## Rb$_{3}$ScCl$_{6}$ in Fm$\bar{3}$m
DFT-r2SCAN results
volume of the conventional unit cell: 1357 Å³
number of atoms in the cell: 40

## Zr$_{6}$AlGaP in P$\bar{6}$
DFT-PBEsol results
unit cell volume (Z = 1): 176.8 Å³

## CaMgTe2 in R-3m
r2SCAN+rVV10 results
unit cell volume (hexagonal axes, 12 atoms): 346.9 Å³

## TlLaSe$_{2}$ in Fd$\bar{3}$m
r2SCAN+rVV10 results
cell volume: 2017 Å³
number of atoms in the cell: 64
volume per atom: 31.52 Å³

## Ba$_{2}$Ta$_{2}$O$_{7}$ in Imma
DFT-PBEsol results
unit cell volume: 643.2 Å³
number of formula units Z: 4

## Pt$_{15}$Hg$_{2}$Pb$_{4}$Bi$_{8}$Te$_{2}$ in R$\bar{3}$m
r2SCAN+rVV10 results
cell volume (hexagonal axes, 93 atoms): 2069 Å³

## KMg$_{2}$BO$_{3}$Cl$_{2}$ in R32
DFT-HSE06 results
conventional cell volume (hexagonal axes, 27 atoms): 583.8 Å³

## HfSnSi$_{2}$CGe$_{3}$ in Cm
DFT-r2SCAN results
unit cell volume: 322.2 Å³
number of atoms in the cell: 16

## ErPrFe$_{2}$Ge$_{4}$ in Immm
DFT-PBE results
unit cell volume (32 atoms): 585.9 Å³

## Pt8Zn in I4/mmm
DFT-r2SCAN results
unit cell volume: 271.1 Å³
number of atoms in the cell: 18

## NaLiHfZr3N6 in P3112
DFT-PBEsol results
unit-cell volume: 423.4 Å³
number of atoms in the cell: 36

## 1T-NbS2 in P-3m1
GFN1-xTB (tight binding) results
volume of the conventional unit cell: 45.95 Å³
number of atoms in the cell: 3